HfSnO4 in P-4m2 by AM05 → unit-cell volume (Z = 1) 67.56 Å³
ordered Mo0.5W0.5FeGa2Ge2 in I-42m by LDA → unit cell volume 365.2 Å³, number of atoms in the cell 24